DFT results

According to HSE06+BSE, CdZrF6 (space group Fm-3m) has a binding energy E_bind of the lowest momentum-direct exciton of 2.718 eV, an E_opt (first bright exciton) of 6.401 eV and a refractive index at 589 nm including excitonic effects of 1.524.

At the HSE06+BSE level, InNbO4 (space group P2/c) (-1% biaxial strain in the (001) plane) shows a binding energy E_bind of the lowest momentum-direct exciton of 0.585 eV, an E_opt (first bright exciton) of 4.581 eV and a refractive index at 589 nm including excitonic effects of 2.302.

At the HSE06+BSE level, the magnesium lanthanum tantalum oxide Mg2LaTaO6 (space group R-3, No. 148) (at p = 10 GPa) (remark: doubtful) shows a binding energy E_bind of the lowest momentum-direct exciton of 0.976 eV, an E_opt (first bright exciton) of 5.189 eV, a threshold energy for strong absorption (10 per micrometer) of 5.040 eV, a reflectivity at 589 nm of 12.62 % and a refractive index at 589 nm of 2.102.

At the HSE06+BSE level, smithsonite (ZnCO3) (space group R-3c) (at 6 GPa) shows a binding energy E_bind of the lowest momentum-direct exciton of 1.609 eV, an E_opt (first bright exciton) of 6.072 eV and a refractive index at 589 nm including excitonic effects of 1.847. As measured, ZnCO3 (R-3c) at ambient pressure has a refractive index of 1.7.

At the HSE06+BSE level, CsBrF2 (space group R-3m) (-1.5% biaxial strain in the (0001) plane) shows a binding energy E_bind of the lowest momentum-direct exciton of 3.036 eV and an E_opt (first bright exciton) of 3.612 eV.

At the G0W0+BSE level, HBr phase III (space group Cmc2_1, No. 36) (at p = 0.5 GPa) shows a binding energy E_bind of the lowest momentum-direct exciton of 1.153 eV, an E_opt (first bright exciton) of 6.120 eV and a refractive index at 589 nm including excitonic effects of 1.759.

According to HSE06+BSE, the hafnium tungsten oxide HfW2O8 (space group P-3m1, No. 164) ((0001) plane strained biaxially by -2%) has a binding energy E_bind of the lowest momentum-direct exciton of 1.298 eV, an E_opt (first bright exciton) of 3.930 eV and a refractive index at 589 nm including excitonic effects of 2.020.

According to HSE06+BSE, the scandium gallium zinc oxide ScGaZnO4 (space group R3m, No. 160) has a binding energy E_bind of the lowest momentum-direct exciton of 0.441 eV, an E_opt (first bright exciton) of 3.774 eV and a refractive index at 589 nm including excitonic effects of 2.014.

At the G0W0+BSE level, hcp Ar shows a binding energy E_bind of the lowest momentum-direct exciton of 2.471 eV, an E_opt (first bright exciton) of 11.13 eV and a refractive index at 589 nm including excitonic effects of 1.316. Experimentally, Ar (fcc, Fm-3m) has an exciton binding energy of 2.36 eV (Wannier series Rydberg from n>1 states; n=1 exciton deviates, exciton series spectra). Experimentally, Ar (solid, Fm-3m) has a refractive index of 1.291 (at 589 nm, 20 K).

At the HSE06+BSE level, post-aragonite CaCO3 (at p = 8 GPa) shows a binding energy E_bind of the lowest momentum-direct exciton of 1.714 eV, an E_opt (first bright exciton) of 5.826 eV and a refractive index at 589 nm including excitonic effects of 1.871. Experiment gives CaCO3 (calcite) at ambient pressure a refractive index of 1.658 (at 589 nm, one index of a birefringent crystal).

At the HSE06+BSE level, Mg2H2O3 (space group P-3m1, No. 164) (uniaxially strained by -2% along [11-20]) shows a binding energy E_bind of the lowest momentum-direct exciton of 0.618 eV, an E_opt (first bright exciton) of 5.231 eV and a refractive index at 589 nm including excitonic effects of 1.706.

According to G0W0+BSE, NaCl-type KBr (uniaxially strained by +3% along [111]) has a binding energy E_bind of the lowest momentum-direct exciton of 0.815 eV, an E_opt (first bright exciton) of 6.485 eV and a refractive index at 589 nm including excitonic effects of 1.665. When unstrained KBr (Fm-3m) is measured, the exciton binding energy is 0.7 eV and the refractive index is 1.56 (at 632 nm).